a-Se0.56As0.21In0.17S0.06 by r2SCAN+rVV10 (remark: a learned potential made the glass) -> harmonic specific heat at 100 K 0.217 J/(g K), harmonic specific heat at 150 K 0.257 J/(g K), harmonic specific heat at 200 K 0.276 J/(g K), harmonic specific heat at 250 K 0.286 J/(g K), harmonic specific heat at 300 K 0.292 J/(g K), harmonic specific heat at 400 K 0.298 J/(g K)